DFT results

WGa4(1 1 0) surface (#229) by RPBE -> adsorption energy of H by RPBE -0.21 eV
CoBi3(0 1 0) surface (#14) by RPBE -> adsorption energy of H by RPBE 0.53 eV, adsorption energy of CH3 by RPBE 1.42 eV, adsorption energy of H less that of CH3 by RPBE -0.88 eV